## CrIr(110) (#123), 9.3 Å thick layer
PBEsol results
remark: doubtful
spin polarisation of the electronic states near the Fermi level: 13.72 %
largest local spin magnetic moment μ_spin: 2.071 μB

## Heusler FeCo2Ge (Fm-3m)
r2SCAN results
remark: doubtful
spin polarisation of the electronic states near the Fermi level: 30.38 %